Computed values

Task: estimate the EAM (force field) result for Mo3TaW5 (Imm2).
Answer: cell volume V 288.5 Å³ and number of formula units Z 2

Q: What does r2SCAN meta-GGA give for NiPdLa2Sb2 (P-6m2)?
A: The unit cell volume (6 atoms) is 148.4 Å³ and the volume per atom is 24.74 Å³.

Q: What does PET-MAD-S 1.6 (machine-learned potential) give for MgGe2 (P6/mmm)?
A: The conventional cell volume is 56.87 Å³ and the number of atoms in the cell is 3.

Task: estimate the r2SCAN meta-GGA result for CoPrGe (P4/nmm).
Answer: cell volume 123.0 Å³ and number of atoms in the cell 6

Task: estimate the PET-OMAD-S (machine-learned potential) result for KTlCl2 (P-3m1).
Answer: conventional cell volume (Z = 1) 124.2 Å³

Q: What does r2SCAN meta-GGA give for Sr2ZrCl8 (P-1)?
A: The unit cell volume (Z = 2) is 646.1 Å³.

Task: estimate the r2SCAN meta-GGA result for WCrN2 (Pmm2).
Answer: unit cell volume (4 atoms) 36.90 Å³ and volume per atom 9.225 Å³

Task: estimate the MACE-MPA-0 (machine-learned potential) result for P2Te3 (Pnma).
Answer: unit-cell volume (20 atoms) 607.0 Å³

Task: estimate the LDA+U result for SnSiO4 (P63mc).
Answer: cell volume V (12 atoms) 268.6 Å³ and volume per atom 22.39 Å³

Q: What does r2SCAN meta-GGA give for AlZrPd2 (P63/mmc)?
A: The cell volume is 136.6 Å³, the number of atoms in the cell is 8 and the volume per atom is 17.08 Å³.

Task: estimate the r2SCAN meta-GGA result for NiFe2Zr3 (I4/mmm) (remark: doubtful).
Answer: cell volume V (24 atoms) 393.8 Å³

Task: estimate the r2SCAN+SOC result for PtAg3 (I4/mmm).
Answer: conventional cell volume (8 atoms) 133.0 Å³

Task: estimate the r2SCAN meta-GGA result for IrLa3O7 (Cmcm).
Answer: volume of the unit cell (44 atoms) 638.4 Å³

Q: What does PET-OMAD-S (machine-learned potential) give for Pb4TeS3 (Pm-3m)?
A: The unit cell volume is 224.3 Å³, the number of formula units Z is 1 and the volume per atom is 28.04 Å³.

Task: estimate the DFT-LDA result for GaSe (P63/mmc).
Answer: volume of the conventional unit cell (4 atoms) 94.81 Å³

Q: What does DFT-LDA give for HfGeTe (P4/nmm)?
A: The volume of the conventional unit cell is 122.0 Å³, the number of atoms in the cell is 6 and the volume per atom is 20.34 Å³.

Q: What does r2SCAN meta-GGA give for Nb4Zr3N8 (Cm)?
A: The volume of the unit cell is 353.4 Å³ and the number of atoms in the cell is 30.

Q: What does DFT (PBEsol) give for PuSb (P4/mmm)?
A: The volume of the conventional unit cell (2 atoms) is 49.93 Å³.

Task: estimate the PET-OMAD-S+D3(BJ) (machine-learned potential) result for In2BaO4 (R-3m).
Answer: volume of the unit cell (hexagonal axes, Z = 3) 351.7 Å³

Q: What does DFT (PBEsol) give for Sc3Ni2Cu3 (P-62m)?
A: The unit cell volume is 121.5 Å³, the number of atoms in the cell is 8 and the volume per atom is 15.18 Å³.

Task: estimate the DFT (PBEsol) result for Y2N (I41/amd).
Answer: conventional cell volume 240.0 Å³ and number of formula units Z 4

Task: estimate the r2SCAN meta-GGA result for CoSc3Ge3 (C2/m).
Answer: volume of the conventional unit cell 492.2 Å³ and number of atoms in the cell 28

Task: estimate the DFT (PBEsol) result for ZrAgPdSn (F-43m).
Answer: volume of the unit cell 291.6 Å³ and number of formula units Z 4

Q: What does EAM (force field) give for Co3FeTi4 (Im-3m)?
A: The unit cell volume is 226.2 Å³ and the number of formula units Z is 2.

Q: What does MACE-MPA-0 (machine-learned potential) give for Ba3Al2GeSi (C2/c)?
A: The cell volume (28 atoms) is 885.6 Å³ and the volume per atom is 31.63 Å³.

Q: What does PBE+D3(BJ) give for cubic AlP?
A: The conventional cell volume (Z = 4) is 162.3 Å³ and the volume per atom is 20.29 Å³.

Task: estimate the optB88-vdW result for NaBH4 (P42/nmc).
Answer: volume of the unit cell 107.2 Å³ and number of formula units Z 2

Task: estimate the DFT-LDA result for ZnAg2F5 (Cmcm).
Answer: unit cell volume 470.4 Å³, number of formula units Z 4 and volume per atom 14.70 Å³

Q: What does MACE-MPA-0 (machine-learned potential) give for SnBa2Ge (Amm2)?
A: The unit-cell volume is 293.6 Å³ and the number of formula units Z is 2.

Task: estimate the r2SCAN meta-GGA result for rutile-type PdF2 (P42/mnm).
Answer: cell volume V (6 atoms) 84.24 Å³ and volume per atom 14.04 Å³

Q: What does HSE06 hybrid DFT give for Pt2GeSi2 (P63/mmc)?
A: The conventional cell volume is 162.9 Å³ and the number of atoms in the cell is 10.

Q: What does SevenNet-0 (machine-learned potential) give for ScNb2Mg2 (I4/mmm)?
A: The volume of the unit cell (Z = 2) is 199.9 Å³.